DFT results

- orthorhombic CuGaGe₂As₄ (No. 31): r2SCAN meta-GGA total spin moment per formula unit 0.00 μB
- K2MgMn4Sn3 (I4/mmm): GGA-PBE total spin moment per formula unit 0.00 μB
- orthorhombic sodium lanthanum sulfide (No. 65): r2SCAN meta-GGA total spin moment per formula unit 0.00 μB
- K2NaMg4Ga4NH2O2F24 (P1): r2SCAN meta-GGA total spin moment per formula unit 0.00 μB
- rhombohedral LaAlGe₃ (No. 160): r2SCAN meta-GGA total spin moment per formula unit 0.00 μB
- triclinic CdV₂P₄O₁₄ (No. 2): GGA-PBE total spin moment per formula unit 4.00 μB
- rhombohedral TlBa₂SbO₆ (No. 148): r2SCAN meta-GGA total spin moment per formula unit 0.00 μB
- orthorhombic CdNiCrO₄ (No. 74): r2SCAN+U total spin moment per formula unit 4.00 μB
- monoclinic Mg₂Cr₂O₇ (No. 12): r2SCAN+rVV10 total spin moment per formula unit 2.00 μB
- trigonal CsRbPtC₂ (No. 164): r2SCAN+rVV10 total spin moment per formula unit 0.00 μB
- rhombohedral Mg₂In₂Se₅ (No. 160): r2SCAN+rVV10 total spin moment per formula unit 0.00 μB
- cubic MgZn₃O₄ (No. 215): r2SCAN meta-GGA total spin moment per formula unit 0.00 μB
- rhombohedral YHfZr₂N₄ (No. 160): r2SCAN meta-GGA total spin moment per formula unit 0.00 μB
- rhombohedral GdYbON (No. 160): r2SCAN meta-GGA (remark: the magnetic order is undecided) total spin moment per formula unit 6.90 μB
- tetragonal copper manganite (No. 91): r2SCAN meta-GGA total spin moment per formula unit 1.00 μB
- orthorhombic PbCuPt₂O₆ (No. 65): GGA-PBEsol total spin moment per formula unit 0.46 μB
- titanite-type CaTiGeO₅ (No. 14): HSE06 hybrid DFT total spin moment per formula unit 0.00 μB
- hexagonal Ce₃Ga₃Ge₂O₁₀S₃ (No. 190): HSE06+D3 total spin moment per formula unit 1.00 μB
- tetragonal K₇CuTa₈O₂₄ (No. 99): r2SCAN+U total spin moment per formula unit 0.00 μB
- tetragonal RbAgCdTe₂ (No. 119): GGA-PBEsol total spin moment per formula unit 0.00 μB
- cubic MgNiZn₂ (No. 216): r2SCAN meta-GGA total spin moment per formula unit 0.00 μB
- cubic tellurium dioxide (No. 225): HSE06 hybrid DFT total spin moment per formula unit 0.00 μB
- orthorhombic TiSnF₈ (No. 31): r2SCAN+rVV10 total spin moment per formula unit 0.00 μB
- monoclinic Ra₄AcThMo₂O₁₂ (No. 9): HSE06 hybrid DFT (remark: the magnetic order is undecided) total spin moment per formula unit 0.00 μB